LiCaCoH$_6$ [F$\bar{4}$3m], (110) biaxial strain, ε = -1% / HSE06+BSE / n(589 nm) with excitonic effects 2.060